Computed values

Q: What does r²SCAN give for a (01-12)-oriented RhF3 surface in R-3c, no. 167 (outermost layer a half layer of F, subsurface F and Rh)?
A: The occupied surface-state energy relative to the VBM is 0.34 eV, the lowest empty surface level below the bottom of the conduction band is 0.64 eV and the scalar surface stress ½ Tr f (positive if tensile) is 0.5 N/m.

Q: What does r²SCAN give for a (110)-oriented Bi2TeO6 surface in Cmce, no. 64 (outermost layer a half layer of TeO2, subsurface O)?
A: The occupied surface-state energy relative to the VBM is 0.57 eV and the scalar surface stress ½ Tr f (positive if tensile) is 0.2 N/m.